{"compound": "GaAl2P2Sb", "space_group": "P3m1, trigonal", "system": "uniaxial strain ∥ [0001]: +2%", "method": "HSE06@PBE", "theoretical minimum vertical band gap [eV]": 1.232}
{"compound": "Rb2NaGaAs2", "space_group": "Pccm, orthorhombic", "method": "rev-vdW-DF2", "net magnetization [Bohr magnetons per atom]": 0.0}
{"compound": "Ba3HfRe2O9", "space_group": "P-3m1, trigonal", "method": "r²SCAN", "ρ_calc [g/cm3]": 8.99, "cohesive energy (E_coh) [eV atom⁻¹]": 6.31}
{"compound": "BaPbBiTaO6", "space_group": "R3, rhombohedral", "method": "HSE06 with spin-orbit coupling", "VBM k-linear spin-splitting strength (HSE06+SOC) [eV Å]": 0.21, "overall uniaxial spin fraction at the conduction band minimum in HSE06 [%]": 50, "HSE06 lowest direct band gap minus fundamental band gap, both including spin–orbit coupling [eV]": 0.30, "HSE06-calculated overall uniaxial share of spin polarisation at the valence band edge [%]": 76, "valley splitting at the valence band maximum (HSE06) [meV]": 0.000}
{"compound": "CuFe2O4 (copper ferrite)", "space_group": "C2/c, monoclinic", "observed": "CuFe2O4 (phase not stated): formation enthalpy -230.69 kcal/mol, or -1.4291 eV/atom (single crystal, 298 K)", "method": "r2SCAN+rVV10", "enthalpy of formation [eV atom⁻¹]": -1.4}
{"compound": "Ba2NbMoO6", "space_group": "Fm-3m, cubic", "method": "r2SCAN+U", "enthalpy of formation [eV atom⁻¹]": -3.0}
{"compound": "ordered ThSe1.5S0.5", "space_group": "P21/m, monoclinic", "method": "HSE06 with spin-orbit coupling", "theoretical band-gap energy [eV]": 1.0}
{"compound": "CdZn2MnS4", "space_group": "P3m1", "method": "r2SCAN, by a search for non-collinear orders", "net magnetisation with non-collinear spins allowed [μB per formula unit]": 0.00}
{"compound": "chalcopyrite CuAlSe2", "space_group": "I-42d", "observed": "band gap 2.67 eV (chalcopyrite), density 4.7 g/cm³ (chalcopyrite)", "method": "HSE", "theoretical smallest direct band-gap energy E_g,dir [eV]": 2.28, "ρ_calc [g/cm3]": 4.70, "formation energy with respect to competing phases [meV atom⁻¹]": -77}
{"compound": "Sr2SnF6", "space_group": "Cmcm, orthorhombic", "system": "element: F, temperature: 800, vacancies: 0", "method": "PET-MAD corrected by r2SCAN+rVV10, by classical dynamics", "log₁₀ F tracer diffusivity (or upper bound) in the defect-free crystal at 800 K from MD with a DFT-corrected potential [cm²/s]": -5.03, "log₁₀ σ_F (ionic, 800 K, perfect crystal, value or upper limit) [log₁₀ of S/cm]": 0.22, "Arrhenius activation energy of fluorine diffusivity in the pristine bulk crystal from MD simulations using a DFT-corrected machine-learning potential [eV]": 0.28}
{"compound": "NaBi(IO3)4", "space_group": "P21212, orthorhombic", "method": "r2SCAN+rVV10", "min ω_opt(Γ) [1/cm]": 43, "maximum zone-center phonon frequency with LO-TO splitting [1/cm]": 809, "lowest principal value of static ε_r": 13.81}
{"compound": "NaCuCl3", "space_group": "Pnma, orthorhombic", "system": "double counting: following, kelvin: 600", "method": "PBEsol+DMFT at 600 K, paramagnetic", "DMFT spectral gap in the paramagnetic state [eV]": 0.0, "mass enhancement m*/m from DFT+DMFT": 1.0, "Sommerfeld coefficient γ per formula unit from DMFT [mJ/(mol K²)]": 2.8, "maximum single-axis long-lived local moment of the paramagnetic phase from DMFT [μB]": 0.1, "largest DMFT instantaneous on-site magnetic moment (z component) [μB]": 0.51}
{"compound": "BaMg2Sb2", "space_group": "P-3m1, trigonal", "method": "r2SCAN+rVV10", "decomposition energy for release of solid Sb [eV per Sb atom]": 1.88}
{"compound": "ZnSiN2 (zinc silicon nitride)", "space_group": "P3m1, trigonal", "system": "pressure: 3 GPa", "method": "GW (G0W0 from PBE)", "theoretical minimum vertical band gap [eV]": 2.080}
{"compound": "Rb3Tl2Gd3O8", "space_group": "R3m, rhombohedral", "method": "GGA-PBE", "ρ_calc [g/cm3]": 7.17, "formation energy with respect to competing phases [meV atom⁻¹]": 37, "cohesive energy (E_coh) [eV atom⁻¹]": 4.76}
{"compound": "CsPO3", "space_group": "Pnma", "method": "r2SCAN+rVV10", "net magnetization [Bohr magnetons per atom]": 0.0}